Formula & Space group & Method & Mean on site force constant (La) [N/m] & Mean on site force constant (Cu) [N/m] & Mean on site force constant (Ru) [N/m] & Mean on site force constant (O) [N/m] \\
\hline
LaCu3Ru4O12 & Im-3 & r2SCAN meta-GGA & 151 & 238 & 386 & 188 \\